DFT results

At the DFT-r2SCAN level, KLiMn$_5$Cu$_2$As$_5$ (space group P4/nmm) shows a cell volume (Z = 2) of 534.2 Å³.

According to DFT-r2SCAN, K$_4$Sr$_4$AsPBi$_2$ (space group I4mm) has a volume of the unit cell of 993.4 Å³ and a number of atoms in the cell of 24.

According to PET-OMat-S+D3(BJ) (machine-learned potential), Cs$_2$TaSBr$_5$ (space group I4mm) has a unit cell volume (18 atoms) of 612.8 Å³.

At the DFT-PBEsol level, RbCO (space group Fmmm) shows a unit cell volume (Z = 8) of 435.2 Å³.

At the DFT-r2SCAN level, Be$_7$C$_2$N$_2$ (space group Fd$\bar{3}$m) shows a unit cell volume of 590.5 Å³, a number of formula units Z of 8 and a volume per atom of 6.710 Å³.

According to DFT-HSE06, CsNa$_2$Ag$_3$P$_2$ (space group C2/m) has a unit-cell volume (16 atoms) of 402.8 Å³.

According to DFT-r2SCAN, Ti3NbC4 (space group R-3m) has a unit cell volume (hexagonal axes, Z = 3) of 250.3 Å³.

According to DFT-PBEsol, YInAlN$_3$ (space group I4mm) has a unit-cell volume of 144.4 Å³ and a number of formula units Z of 2.

According to PET-OMat-S (machine-learned potential), MoRuSi$_2$ (space group Pmm2) has a unit cell volume (4 atoms) of 56.50 Å³.

According to DFT-r2SCAN, Ni$_3$Si$_7$P$_{10}$ (space group Pmm2) has a volume of the conventional unit cell (Z = 1) of 345.4 Å³ and a volume per atom of 17.27 Å³.

At the DFT-r2SCAN level, Li3Sc3Pd2Sn3 (space group P3m1) shows a volume of the conventional unit cell (Z = 1) of 200.3 Å³.

At the rev-vdW-DF2 level, aluminum thiophosphate (AlPS$_4$) (space group P222) shows a unit-cell volume of 300.4 Å³ and a number of formula units Z of 2.

According to PET-MAD-S 1.6 (machine-learned potential), Mg$_2$PbZn$_2$Te$_5$ (space group R3m) has a unit-cell volume (hexagonal axes, Z = 3) of 1013 Å³ and a volume per atom of 33.76 Å³.

At the DFT (LDA) level, ScInAl$_2$N$_4$ (space group I$\bar{4}$) shows a unit-cell volume of 193.9 Å³ and a number of atoms in the cell of 16.

According to DFT-HSE06, Ba$_3$Cu$_2$ScInO$_5$Te$_2$ (space group C2/m) has a cell volume (Z = 4) of 1060 Å³.

According to r2SCAN+rVV10, C$_4$H$_7$KO$_6$ (space group Cc) has a unit-cell volume of 690.5 Å³ and a number of formula units Z of 4.

At the DFT-r2SCAN level, Ti$_2$TaIr (space group Ama2) shows a unit-cell volume (Z = 4) of 256.8 Å³ and a volume per atom of 16.05 Å³.

According to DFT-PBEsol, Mg$_6$Hf$_2$ZrIn$_3$ (space group C2/m) has a conventional cell volume of 497.5 Å³ and a number of formula units Z of 2.

At the DFT-PBE level, Au4PbGeP4 (space group Amm2) shows a unit cell volume of 419.4 Å³ and a number of atoms in the cell of 20.

At the r2SCAN+rVV10 level, Se$_4$O$_7$ (space group P2$_1$) shows a volume of the unit cell (Z = 2) of 331.8 Å³.

At the DFT-r2SCAN level, LiCuZn$_6$ (space group Pmm2) shows a unit cell volume of 107.4 Å³ and a number of atoms in the cell of 8.

According to PET-OMat-S (machine-learned potential), Cd$_3$Mg$_2$Se$_4$Te (space group Cm) has a cell volume of 599.3 Å³ and a number of formula units Z of 2.

At the DFT-r2SCAN level, M'-type lutetium tantalate shows a volume of the conventional unit cell of 142.7 Å³ and a number of atoms in the cell of 12.

At the DFT-PBE level, TaNbC$_2$ (space group Imm2) shows a volume of the unit cell (8 atoms) of 92.88 Å³.

According to HSE03, In6Al2O (space group Fm-3m) has a cell volume of 828.6 Å³ and a number of formula units Z of 4.

At the DFT-PBEsol level, Cs$_2$CaCl$_4$ (space group I4/mmm) shows a cell volume V of 482.7 Å³ and a number of formula units Z of 2.

According to r2SCAN+rVV10, TaGeAs (space group P4/nmm) has a cell volume (Z = 2) of 100.7 Å³.

According to DFT-r2SCAN, SrCd$_2$Ga$_2$ (space group I4/mmm) has a volume of the conventional unit cell of 233.9 Å³ and a number of formula units Z of 2.

At the DFT-r2SCAN level, alpha-lead orthovanadate shows a cell volume V (26 atoms) of 397.8 Å³.

According to r2SCAN+D4, bismuth trichloride (BiCl$_3$) (space group Pnma) has a volume of the unit cell (16 atoms) of 425.9 Å³ and a volume per atom of 26.62 Å³.

According to SCAN, ZrNi$_2$Al (space group P6$_3$/mmc) has a volume of the unit cell of 114.3 Å³ and a number of formula units Z of 2.

At the LDA+SOC level, silver astatide (AgAt) (space group F$\bar{4}$3m) shows a unit cell volume (Z = 4) of 282.3 Å³.